r2SCAN meta-GGA predicts that Ir1 Ni1 Ta2 (space group P4/mmm) has a states at the Fermi level of 0.71 per eV per atom. r2SCAN meta-GGA predicts that As2 Hf1 Pd7 (space group I4/mmm) has a states at the Fermi level of 0.46 per eV per atom. r2SCAN meta-GGA gives Zr2AgGa2 (space group C2/m) a states at the Fermi level of 0.42 per eV per atom. r2SCAN meta-GGA predicts that UFe2Ge2 (space group I4/mmm) has a states at the Fermi level of 0.59 per eV per atom. r2SCAN meta-GGA gives Ca1 Mg3 Zn3 (space group P6$_3$/m) a states at the Fermi level of 0.42 per eV per atom. r2SCAN meta-GGA predicts that VFeGaC (space group P-3m1) has a states at the Fermi level of 0.40 per eV per atom. r2SCAN meta-GGA predicts that Ba2 F9 Zn2 (space group Pnma) has a states at the Fermi level of 0.28 per eV per atom. r2SCAN meta-GGA gives In2 Ni1 Zr1 (space group Cmcm) a states at the Fermi level of 0.43 per eV per atom. r2SCAN meta-GGA predicts that Ag1 Al3 Zn2 (space group Cmc2$_1$) has a states at the Fermi level of 0.21 per eV per atom. r2SCAN meta-GGA gives Ca1 Mg3 Sr3 (space group Cmmm) a states at the Fermi level of 0.78 per eV per atom. r2SCAN meta-GGA predicts that Ni1 P3 Si3 (space group P2$_1$) has a states at the Fermi level of 0.33 per eV per atom. r2SCAN meta-GGA predicts that LaPd6Au5 (space group Immm) has a states at the Fermi level of 0.24 per eV per atom.